First-principles data

compound, symmetry, functional, result
CsNaSnN₂, P4̄m2, PET-OMat-S (machine-learned potential), cell volume (Z = 1) 113.2 Å³; volume per atom 22.63 Å³
CsGeI2Br, Pmmm, PW91, cell volume 202.6 Å³; number of formula units Z 1
monoclinic indium(II) selenide, -, MACE-MPA-0+D3(BJ) (machine-learned potential), cell volume (8 atoms) 211.0 Å³
rocksalt scandium monosulphide, Fm3̄m, GGA-PBE, cell volume (8 atoms) 140.9 Å³
silver hexafluorotantalate, R3̄, r²SCAN+rVV10, cell volume (hexagonal axes) 363.8 Å³; number of formula units Z 3
magnesium metasilicate, C2/c, r²SCAN, cell volume 691.8 Å³; number of formula units Z 12
Na₂CdGeSeS₃, Cm, r²SCAN, cell volume (Z = 2) 354.6 Å³
Mg₅CuHg₃, P6̄2m, r²SCAN, cell volume (9 atoms) 176.3 Å³